Simulation summary

| Compound | Symmetry | Case | Theory | Remark | Result |
|---|---|---|---|---|---|
| I41/a SrWO4(112) covered by Fm-3m Ag(111) | - | - | r²SCAN+rVV10 with HSE06 band edges | this method failed a lab check: a barrier's change between two metals on one substrate | electron barrier 1.59 eV; hole barrier 4.36 eV |
| Pd2Cu2Au5 | P-1 | - | r2SCAN | - | shear modulus 36.1 GPa; Young's modulus 101 GPa; Poisson ratio 0.40; density 15.6 g/cm³; hydrostatic bulk modulus 161 GPa; universal anisotropy index 1.0 |
| Nb3TaTiMo2 | R-3m | 2 + 2 superlattice | BEEF-vdW | - | calculated band gap 0.0 eV |
| Cr2Sc2O7 | C2/m | - | r²SCAN+U | - | gap slope with pressure 0.7 meV/GPa; calculated gap slope with log volume -0.10 eV; log moment slope with log volume 0.28; hydrostatic bulk modulus 154 GPa |
| LaSe2 | P21/c | at 600 K | r²SCAN+rVV10 | - | frequency below which heat is carried in 100 nm grains (50%) 55 cm-1; frequency below which heat is carried in 100 nm grains (90%) 128 cm-1 |
| IrRhNi6 | P-6m2 | - | r2SCAN | - | interband ε2 (3 eV) 14; interband ε2 (5 eV) 5.0 |
| ZnMg3O4 | Cm | - | GW (G₀W₀@r²SCAN) | - | calculated least direct gap 5.38 eV; quasiparticle weight at valence top 0.78; quasiparticle weight at conduction bottom 0.85; calculated band gap with spin-orbit coupling 5.37 eV; calculated least direct gap with spin-orbit coupling 5.37 eV |
| PbxZn1−xTe (x = 0.867) | Fm-3m | substitutionally disordered alloy | r²SCAN+rVV10 | - | mixing energy 11.6 meV/atom; interaction parameter 0.201 eV per shared site; density 7.86 g/cm³; volume above Vegard's law 2.6 % |
| BaHf(AsO4)2 | C2/m | holes | HSE06 with spin–orbit coupling | - | Seebeck coefficient at 600 K (doping 1e+18 per cm³) 794 μV/K; Seebeck coefficient at 600 K (doping 1e+19 per cm³) 595 μV/K; Seebeck coefficient at 600 K (doping 1e+20 per cm³) 397 μV/K; Seebeck coefficient at 600 K (doping 1e+21 per cm³) 202 μV/K |
| Hf2ON2 | C2 | - | r2SCAN | - | electron density of states mass 3.7 m_e; effective density of conduction states at 300 K 1.8e+20 per cm³; distance to the next conduction band 0.07 eV; hole mass 2.7 m_e; hole density of states mass 4.5 m_e; effective density of valence states at 300 K 2.4e+20 per cm³ |
| NbCrN | P4/nmm | +2% uniaxial strain along [001] | HISS | - | lowest optical phonon at the zone centre (negative if imaginary) 150.5 cm⁻¹ |
| RuCoP2 | P21/m | uniaxial [010] strain of +1% | r2SCAN | - | longest distance from Co to its first shell of neighbours 2.916 Å; mean transverse strain -0.268 % |
| NbCrS5 | P21/m | T = 300 K | r²SCAN+rVV10 | metallic, and in good metals electrons carry most of the heat; the lattice part leaves out scattering by electrons, so may be too high | lattice thermal conductivity (a) 3.1 W/(m K); lattice thermal conductivity (b) 16 W/(m K); lattice thermal conductivity (c) 5.6 W/(m K) |
| GdHBrF | R-3m | - | PBEsol, at the ground state's structure | - | estimated depth of Ce³⁺'s 5d level below the conduction band 0.55 eV |
| CoMg5 | C2/m | - | r2SCAN | - | magnetic moment 0.0 μB per atom |
| Sc2Pd5Ge | Pbam | - | r2SCAN | - | states at the Fermi level 0.58 per eV per atom |
| InAlSb2 | I-42d | - | r2SCAN | - | Frohlich coupling (hole) 0.15; Frohlich coupling (electron) 0.064 |
| Ni5Pt7 | Pmm2 | biaxially strained by +2% in the (010) plane | PBEsol+DMFT | - | largest lasting moment of a d shell in the paramagnet 0.557 μB; largest instantaneous moment of a d shell 1.062 μB; mass enhancement of the quasiparticles 1.837 |
| Sn2Sr5P6 | Pbam | - | r²SCAN+rVV10 shifted to the HSE06 gap | - | calculated onset above band gap 0.22 eV; onset of direct absorption at 10 per μm 2.22 eV; direct absorption at 589 nm 8.0 per μm; efficiency of an ideal solar cell 0.5 μm thick by direct absorption 21.0 % |
| MgP2O6 | C2/c | Al on Mg's site, site 4c at 0.25 0.25 0, in the growth that favours it most | r²SCAN with HSE06 band edges | further charges may be stable | formation energy with Fermi level at valence band top (charge +1) -3.15 eV |
| PbW3 | Pmmn | - | PET-MAD, harmonic, on a structure that the potential relaxed and DFT didn't | - | lowest optical phonon at Γ (negative if imaginary) by a learned potential -15 cm⁻¹; highest phonon at Γ without the LO shift by a learned potential 207 cm⁻¹; lowest phonon among the waves that double the cell (negative if imaginary) by a learned potential -29 cm⁻¹; most imaginary phonon (negative, or 0 if there is none) by a learned potential -29 cm⁻¹; top of the phonon spectrum by a learned potential 207 cm⁻¹ |
| NbTiEuNaO6F | Imma | - | r2SCAN | - | magnetisation 0.52 T |
| Al5Co2Hf4 | P2/m | - | r2SCAN | - | nearest neighbours (Hf–Co) 2.56 Å; nearest neighbours (Co–Al) 2.59 Å; nearest neighbours (Al–Al) 2.68 Å |
| (110) SnCuNi4 surface | C2/m | 13.0 Å thick layer | PBEsol | - | density of states within about 0.2 eV of the Fermi level 1.109 states/eV per atom |